Formula, Symmetry, Method, Result, expt.
Ca2Co(BO3)2, No. 12, r²SCAN+U shifted to the HSE06 gap, "refractive index (589 nm, 9° from c) 1.76; refractive index n along [010] at λ = 589 nm 1.81; index of refraction at 589 nm approximately perpendicular to the bc-plane 1.84", -
CoPO4·H2O, No. 15, r²SCAN+U shifted to the HSE06 gap, "refractive index (589 nm, 54° from c) 1.75; refractive index n along [010] at λ = 589 nm 1.98; refractive index n at 30° from [100] (λ = 589 nm) 2.47", -
Eu(HF)(BF4)2F, No. 11, r²SCAN shifted to the HSE06 gap, "refractive index n at 31° from [100] (λ = 589 nm) 1.38; refractive index n along [010] at λ = 589 nm 1.40; refractive index (589 nm, 54° from c) 1.40", -
CuSe2O5, C2/c, r²SCAN+rVV10 shifted to the HSE06 gap, refractive index n along [010] at λ = 589 nm 1.98; refractive index n at 589 nm for polarisation normal to (100) 1.99; c-axis refractive index at 589 nm 2.08, -
Rb2SbClF6, No. 12, r²SCAN shifted to the HSE06 gap, "refractive index n along [010] at λ = 589 nm 1.43; refractive index n at 18° from [100] (λ = 589 nm) 1.45; refractive index (589 nm, 40° from c) 1.45", -
RbTlO (rubidium thallium oxide), No. 12, r²SCAN+rVV10 shifted to the HSE06 gap, "refractive index (589 nm, 5° from c) 2.33; index of refraction at 589 nm approximately perpendicular to the bc-plane 2.34; refractive index n along [010] at λ = 589 nm 2.38", -
Sm4Si2O7Se3, No. 141, r²SCAN shifted to the HSE06 gap, index of refraction at 589 nm for light polarized perpendicular to the c-axis 2.38; c-axis refractive index at 589 nm 2.37, -
Tl2RuBrCl5, No. 42, r²SCAN+rVV10 shifted to the HSE06 gap, refractive index along the a axis at 589 nm 2.86; refractive index n along [010] at λ = 589 nm 2.41; c-axis refractive index at 589 nm 2.57, -
In2Nb3Cl9 (indium niobium chloride), No. 12, r²SCAN shifted to the HSE06 gap, "refractive index n along [010] at λ = 589 nm 2.15; refractive index n at 55° from [100] (λ = 589 nm) 2.18; refractive index (589 nm, 29° from c) 2.26", -
Sr2As2O7, No. 12, r²SCAN shifted to the HSE06 gap, "refractive index (589 nm, 11° from c) 1.66; refractive index n along [010] at λ = 589 nm 1.68; refractive index n at 22° from [100] (λ = 589 nm) 1.68", -
BaPdO(AsO4), C2/c, r²SCAN shifted to the HSE06 gap, c-axis refractive index at 589 nm 0.97; refractive index n at 589 nm for polarisation normal to (100) 1.84; refractive index n along [010] at λ = 589 nm 2.05, -
C12H13N3O2S, P-1, r²SCAN+rVV10 shifted to the HSE06 gap, "principal refractive index at 589 nm (36° from b) 1.65; refractive index (589 nm, 18° from c) 1.85; refractive index n at 52° from [100] (λ = 589 nm) 2.04", -
LiCe2CuO2Te2, No. 115, r²SCAN shifted to the HSE06 gap, index of refraction at 589 nm for light polarized perpendicular to the c-axis 2.57; c-axis refractive index at 589 nm 2.52, -
K6SBr2Cl2, C2/m, r²SCAN+rVV10 shifted to the HSE06 gap, "refractive index n along [010] at λ = 589 nm 1.61; refractive index n at 26° from [100] (λ = 589 nm) 1.63; refractive index (589 nm, 46° from c) 1.65", -
C12H8Cl2O9Pb2S2, No. 2, r²SCAN+rVV10 shifted to the HSE06 gap, "refractive index n at 36° from [100] (λ = 589 nm) 1.71; principal refractive index at 589 nm (51° from b) 1.94; refractive index (589 nm, 19° from c) 2.09", -
MgB2O4, No. 60, r²SCAN shifted to the HSE06 gap, refractive index along the a axis at 589 nm 1.66; refractive index n along [010] at λ = 589 nm 1.64; c-axis refractive index at 589 nm 1.57, "MgB2O4 (phase not stated): refractive index 1.66 (at 589 nm, greatest principal value)"
Tl4Sn5S12 (thallium tin sulfide), No. 2, r²SCAN+rVV10 shifted to the HSE06 gap, refractive index along the a axis at 589 nm 2.92; principal refractive index at 589 nm (21° from b) 2.98; refractive index n for 589 nm light polarised almost normal to the a–b plane 3.04, -
CsLiRuCl6, P312, r²SCAN+rVV10 shifted to the HSE06 gap, index of refraction at 589 nm for light polarized perpendicular to the c-axis 1.41; c-axis refractive index at 589 nm 1.89, -
CrZrTiO6 (chromium zirconium titanium oxide), No. 102, r²SCAN+U shifted to the HSE06 gap, index of refraction at 589 nm for light polarized perpendicular to the c-axis 3.20; c-axis refractive index at 589 nm 2.87, -
KSbOSe, No. 9, r²SCAN+rVV10 shifted to the HSE06 gap, "index of refraction at 589 nm approximately perpendicular to the bc-plane 2.30; refractive index n along [010] at λ = 589 nm 2.40; refractive index (589 nm, 5° from c) 2.65", -
K4BiH (potassium bismuth hydride), No. 63, r²SCAN+rVV10 shifted to the HSE06 gap, refractive index along the a axis at 589 nm 2.74; refractive index n along [010] at λ = 589 nm 2.90; c-axis refractive index at 589 nm 2.89, -
Cd2Si2AsP3, No. 5, r²SCAN shifted to the HSE06 gap, refractive index n at 8° from [100] (λ = 589 nm) 3.47; refractive index n along [010] at λ = 589 nm 3.49; refractive index n for 589 nm light polarised almost normal to the a–b plane 3.50, -
LiYNpS4 (lithium yttrium neptunium sulfide), No. 74, r²SCAN+rVV10 shifted to the HSE06 gap, refractive index along the a axis at 589 nm 2.28; refractive index n along [010] at λ = 589 nm 2.41; c-axis refractive index at 589 nm 2.36, -
CdSbSe2Cl, No. 12, r²SCAN+rVV10 shifted to the HSE06 gap, "refractive index (589 nm, 33° from c) 2.86; refractive index n at 30° from [100] (λ = 589 nm) 3.64; refractive index n along [010] at λ = 589 nm 3.79", -